Calculated properties

Crystal, Symmetry, Case, Method, Sommerfeld coefficient [mJ/(mol K²)], measured
(100)-oriented LaNiAs2 surface, P4/nmm, 5.9 Å thick film, PBEsol+DMFT, 15.360, -
CrIr3, Pm-3m, -, PBEsol+DMFT, 17.412, -
Ru (elemental ruthenium), R-3m, -, PBEsol+DMFT, 2.405, "Ru (A3, P63/mmc): Sommerfeld coefficient = 2.8 mJ/(mol K²)"
FeCoB2, Amm2, -, PBEsol+DMFT, 8.728, -
InNbS3, P21/m, -, PBEsol+DMFT, 2.375, -
RuI3 (ruthenium triiodide), P-31m, "nanosheet, number of layers: 1", PBEsol+DMFT, 31.056, -
(110)-oriented RhPd4Ni4 surface, I4/mmm, 5.6 Å thick film, PBEsol+DMFT, 104.49, -
Ru2Co11NiZn2, I4/mmm, -, PBEsol+DMFT, 136.10, -
Cd4Co, I4/m, -, PBEsol+DMFT, 7.425, -
(001)-oriented NiAuSn2 surface, Pmmn, 9.0 Å thick film, PBEsol+DMFT, 5.788, -
FeCo8, I4/mmm, -, PBEsol+DMFT, 105.30, -
WVGe2Si2, Cm, -, PBEsol+DMFT, 5.742, -
CaNiC, P42/mmc, on the lattice of CaNiN, PBEsol+DMFT, 2.724, -
(100)-oriented Pd4AgSn surface, C2/m, 4.2 Å thick film, PBEsol+DMFT, 9.882, -
Rh2ZnPtBi8, I4/mmm, -, PBEsol+DMFT, 11.59, -
WMo, Cmmm, fixed TaMo cell, PBEsol+DMFT, 2.592, -